{"compound": "AlInSe₃", "space_group": "R3m", "method": "rev-vdW-DF2", "formation energy [eV per atom]": -0.6}
{"compound": "CuGeO₃", "space_group": "C2/m", "method": "r²SCAN+U+rVV10", "formation energy [eV per atom]": -1.4}
{"compound": "β-Se₂Br₂", "method": "r²SCAN+rVV10", "formation energy [eV per atom]": -0.1}
{"compound": "Ag₃GeTe₄", "space_group": "Pmn2₁", "method": "hybrid DFT (HSE06)", "remark": "doubtful: it includes the strain energy of another functional's geometry", "formation energy [eV per atom]": -0.1}
{"compound": "KInSe₂", "space_group": "C2/c", "method": "r²SCAN+D3", "formation energy [eV per atom]": -1.1}
{"compound": "MgSc3O", "space_group": "Pm-3m", "method": "DFT (r2SCAN)", "formation energy [eV per atom]": -1.3}
{"compound": "C₁₈H₁₇NO₂S", "space_group": "P2₁", "method": "r²SCAN+rVV10", "formation energy [eV per atom]": -0.1}
{"compound": "Mn₃PdAl₄", "space_group": "Pmmm", "method": "DFT (r2SCAN)", "formation energy [eV per atom]": -0.4}